DFT results

[r2SCAN meta-GGA] C₂NbZr (R-3m), (10-14) slab, C2NbZr-terminated, with C2NbZr beneath: surface energy = 1.6 J/m2
[r2SCAN meta-GGA] AuBa₂P (R-3m) (remark: without LO-TO splitting): highest zone-center phonon = 197 cm-1